LaCoInGaBi [P1]
functional: BEEF-vdW
remark: doubtful: it includes the strain energy of another functional's geometry
ΔE relative to the Pmmm configuration: 67.55 meV per atom